Formula & Symmetry & Theory & Saturation magnetic polarisation J$_{s}$ [T] \\
\hline
monoclinic K$_{2}$AcPuS$_{4}$ & No. 10 & r2SCAN+rVV10 & 0.25 \\